{"compound": "C12H10Cl2HgN2O4", "space_group": "P-1", "system": "conduction electrons", "method": "HSE06 + spin-orbit coupling", "remark": "The electrons are so heavy that they may hop rather than move in bands, which the calculation assumes", "thermoelectric power (TEP) at 600 K with doping of 1e+18 per cubic centimetre [μV/K]": -722, "thermoelectric power (TEP) at 600 K with doping of 1e+19 per cubic centimetre [μV/K]": -524, "thermoelectric power (TEP) at 600 K with doping of 1e+20 per cubic centimetre [μV/K]": -326, "thermoelectric power (TEP) at 600 K with doping of 1e+21 per cubic centimetre [μV/K]": -141}